Calculations on Mg2Al2Se3S2 (P-3m1) with r²SCAN+rVV10 yield a hydrostatic bulk modulus of 38.4 GPa.

With r²SCAN+U+rVV10, we obtain for trigonal Ga2TiF6 (P-3m1, No. 164) a hydrostatic bulk modulus of 20.3 GPa.

Calculations on orthorhombic LaCu2AlS4 (I222, No. 23) with r²SCAN yield a hydrostatic bulk modulus of 54.6 GPa.

With r²SCAN+rVV10, we obtain for La3YBi2 (P-4m2) a hydrostatic bulk modulus of 51.0 GPa.